Simulation summary

Q: What does HSEsol give for CuAu-ordered In0.5Ga0.5Sb (remark: doubtful: it includes the strain energy of another functional's geometry)?
A: The energy of mixing ΔE_mix (reference states: GaSb and InSb, both in space group F-43m) is 17.80 meV per atom.